Computed values

- Cs2TeS2 (Cmc2_1, orthorhombic): r2SCAN+rVV10 conventional cell volume (Z = 4) 711.2 Å³
- Ba2CoTaSe6 (P-3m1, trigonal): r2SCAN meta-GGA unit cell volume (10 atoms) 256.6 Å³
- CuAl2PSe2 (I-4m2): vdW-DF2 cell volume V 286.3 Å³, number of atoms in the cell 12, volume per atom 23.86 Å³
- Au2CoSn (F-43m, cubic): r2SCAN meta-GGA (remark: doubtful) volume of the unit cell 282.2 Å³, number of atoms in the cell 16
- CsIBr (I4/mmm, tetragonal): r2SCAN+rVV10 cell volume 564.2 Å³, number of formula units Z 4, volume per atom 47.02 Å³
- rutile titanium dioxide: GFN1-xTB (tight binding) unit cell volume (6 atoms) 55.57 Å³
- Ta2Nb3VAsP5 (Cm, monoclinic): SevenNet-0 (machine-learned potential) unit cell volume (Z = 2) 384.1 Å³
- In2AlP2Sb (P-3m1, trigonal): r2SCAN meta-GGA cell volume V 128.9 Å³, number of formula units Z 1, volume per atom 21.49 Å³
- La2MoO6 (R-3, rhombohedral): r2SCAN meta-GGA unit-cell volume (hexagonal axes, Z = 3) 383.4 Å³
- CsYb2I4Cl (I4/mcm, tetragonal): r2SCAN+rVV10 cell volume V 1149 Å³, number of atoms in the cell 32, volume per atom 35.90 Å³
- TaSnSe4 (P-3m1, trigonal): DFT-LDA unit-cell volume 137.1 Å³, number of atoms in the cell 6
- W6Se3S (Amm2, orthorhombic): GFN1-xTB (tight binding) cell volume 339.5 Å³, number of formula units Z 2
- ordered Sn0.5Ge0.5Se2 (C2, monoclinic): WC unit cell volume (12 atoms) 351.8 Å³, volume per atom 29.32 Å³
- Ba2PdPtH8 (C2/m, monoclinic): MS1 volume of the conventional unit cell (Z = 2) 347.8 Å³
- Fe3Co2Pt (P2/m): PET-OMat-S (machine-learned potential) unit cell volume 74.64 Å³, number of formula units Z 1
- germanium diselenide (GeSe2) (I-42d, tetragonal): rVV10 (remark: doubtful: it relaxed to a cell whose proportions differ from the given one's by over 8%) volume of the conventional unit cell (Z = 4) 332.9 Å³, volume per atom 27.74 Å³